Calculations on intermetallic Ta<sub>8</sub>W<sub>2</sub>Mo (C2/m, #12) with r2SCAN meta-GGA yield a CIE 1976 lightness of 77, a CIE a* of 0.00, a b* of 2 and a chroma in the CIE L*a*b* colour space of 2. With r2SCAN meta-GGA, we obtain for NbWIrPt (Pmmm) a CIE 1976 lightness of 81, a CIE a* of 0.00, a b* of 0.00 and a chroma in the CIE L*a*b* colour space of 0.00. Calculations on intermetallic Ni<sub>3</sub>PtGa<sub>2</sub> (Cmmm, #65) with r2SCAN meta-GGA yield a CIE 1976 lightness of 81, a CIE a* of -1, a b* of 11 and a chroma in the CIE L*a*b* colour space of 11. Calculations on C15 TaCo2 (Fd-3m) with r2SCAN meta-GGA yield a CIE 1976 lightness of 81, a CIE a* of 2, a b* of 2 and a chroma in the CIE L*a*b* colour space of 3. With r2SCAN meta-GGA, we obtain for intermetallic HfZrFe<sub>2</sub> (P4/mmm, #123) a CIE 1976 lightness of 77, a CIE a* of 1, a b* of 1 and a chroma in the CIE L*a*b* colour space of 2. Calculations on intermetallic Sc<sub>2</sub>Cu<sub>3</sub>Al (P6<sub>3</sub>/mmc, #194) with r2SCAN meta-GGA yield a CIE 1976 lightness of 81, a CIE a* of -5, a b* of 7 and a chroma in the CIE L*a*b* colour space of 9. Calculations on Y4As2PTe (P2/m) with r2SCAN+rVV10 yield a CIE 1976 lightness of 63, a CIE a* of -1, a b* of -4 and a chroma in the CIE L*a*b* colour space of 4. Calculations on Y<sub>4</sub>GeSeS<sub>2</sub> (P2/m, #10) with r2SCAN meta-GGA yield a CIE 1976 lightness of 60, a CIE a* of -2, a b* of 2 and a chroma in the CIE L*a*b* colour space of 3. Calculations on Ca2Pt4CuAs3 (P-4m2) with r2SCAN meta-GGA yield a CIE 1976 lightness of 74, a CIE a* of 1, a b* of 1 and a chroma in the CIE L*a*b* colour space of 2. With r2SCAN meta-GGA, we obtain for Fe6GaGe (P4/mmm) a CIE 1976 lightness of 78, a CIE a* of -1, a b* of 1 and a chroma in the CIE L*a*b* colour space of 1. With r2SCAN meta-GGA, we obtain for Rh6Zn5Sb (Immm) a CIE 1976 lightness of 77, a CIE a* of -1, a b* of 1 and a chroma in the CIE L*a*b* colour space of 2. With r2SCAN meta-GGA, we obtain for lanthanum magnesium germanide (LaMg<sub>2</sub>Ge<sub>2</sub>) (P4/mmm, #123) a CIE 1976 lightness of 78, a CIE a* of -1, a b* of 1 and a chroma in the CIE L*a*b* colour space of 1. With r2SCAN+rVV10, we obtain for silver mercury indium sulfide (AgHg<sub>2</sub>InS<sub>4</sub>) (Cm, #8) a CIE 1976 lightness of 56, a CIE a* of -1, a b* of -2 and a chroma in the CIE L*a*b* colour space of 3. Calculations on intermetallic Ta<sub>2</sub>Al<sub>3</sub> (C2/m, #12) with r2SCAN meta-GGA yield a CIE 1976 lightness of 77, a CIE a* of 1, a b* of 4 and a chroma in the CIE L*a*b* colour space of 4. With r2SCAN+rVV10, we obtain for intermetallic BaSrBi (F-43m, #216) a CIE 1976 lightness of 58, a CIE a* of 1, a b* of -13 and a chroma in the CIE L*a*b* colour space of 13. With r2SCAN meta-GGA, we obtain for intermetallic ZrPtAl (Pnma, #62) a CIE 1976 lightness of 75, a CIE a* of 1, a b* of 5 and a chroma in the CIE L*a*b* colour space of 5. Calculations on intermetallic MgPd<sub>6</sub>Au<sub>5</sub> (Immm, #71) with r2SCAN meta-GGA yield a CIE 1976 lightness of 80, a CIE a* of 2, a b* of 4 and a chroma in the CIE L*a*b* colour space of 4. With r2SCAN meta-GGA, we obtain for yttrium scandium boride (YScB<sub>12</sub>) (P4/mmm, #123) a CIE 1976 lightness of 57, a CIE a* of -11, a b* of -10 and a chroma in the CIE L*a*b* colour space of 15. With r2SCAN meta-GGA, we obtain for ZrTaCr4 (F-43m) a CIE 1976 lightness of 85, a CIE a* of -3, a b* of 3 and a chroma in the CIE L*a*b* colour space of 4. Calculations on titanium rhodium silicide (TiRhSi<sub>2</sub>) (Pnma, #62) with r2SCAN meta-GGA yield a CIE 1976 lightness of 79, a CIE a* of -2, a b* of 4 and a chroma in the CIE L*a*b* colour space of 4. With r2SCAN+rVV10, we obtain for KMo3S3 (P63/m) a CIE 1976 lightness of 67, a CIE a* of 0.00, a b* of -9 and a chroma in the CIE L*a*b* colour space of 9. With r2SCAN meta-GGA, we obtain for Gd5Si4 (Pnma) a CIE 1976 lightness of 73, a CIE a* of -1, a b* of 0.00 and a chroma in the CIE L*a*b* colour space of 1. Calculations on ZrTiCSe (P-6m2, #187) with r2SCAN meta-GGA yield a CIE 1976 lightness of 70, a CIE a* of 0.00, a b* of 12 and a chroma in the CIE L*a*b* colour space of 12. Calculations on scandium platinum aluminum germanide (ScPtAl<sub>4</sub>Ge<sub>2</sub>) (R-3m, #166) with r2SCAN meta-GGA yield a CIE 1976 lightness of 79, a CIE a* of -3, a b* of 3 and a chroma in the CIE L*a*b* colour space of 4. Calculations on BaRhZn3 (Pm-3m) with r2SCAN meta-GGA yield a CIE 1976 lightness of 65, a CIE a* of -3, a b* of -5 and a chroma in the CIE L*a*b* colour space of 6. Calculations on strontium calcium indium germanide (SrCa<sub>2</sub>In<sub>2</sub>Ge) (Cmcm, #63) with r2SCAN meta-GGA yield a CIE 1976 lightness of 74, a CIE a* of 1, a b* of -1 and a chroma in the CIE L*a*b* colour space of 1. With r2SCAN meta-GGA, we obtain for SrIrGeSi2 (I4mm) a CIE 1976 lightness of 78, a CIE a* of 1, a b* of 10 and a chroma in the CIE L*a*b* colour space of 10. Calculations on BiSbTe (Pnma, #62) with r2SCAN+rVV10 yield a CIE 1976 lightness of 79, a CIE a* of 1, a b* of -1 and a chroma in the CIE L*a*b* colour space of 1. With r2SCAN meta-GGA, we obtain for intermetallic Y<sub>3</sub>Rh<sub>2</sub>Au (P4/mmm, #123) a CIE 1976 lightness of 73, a CIE a* of 8, a b* of 13 and a chroma in the CIE L*a*b* colour space of 15. Calculations on titanium vanadium nitride (Ti<sub>3</sub>V<sub>3</sub>N) (Fd-3m, #227) with r2SCAN meta-GGA yield a CIE 1976 lightness of 82, a CIE a* of 1, a b* of 2 and a chroma in the CIE L*a*b* colour space of 2. Calculations on Am<sub>2</sub>O<sub>2</sub>Se (P-3m1, #164) with r2SCAN meta-GGA yield a CIE 1976 lightness of 44, a CIE a* of -4, a b* of -13 and a chroma in the CIE L*a*b* colour space of 13. Calculations on Sc<sub>6</sub>PtAs<sub>2</sub>Se<sub>3</sub> (C2/m, #12) with r2SCAN meta-GGA yield a CIE 1976 lightness of 62, a CIE a* of -1, a b* of -6 and a chroma in the CIE L*a*b* colour space of 6.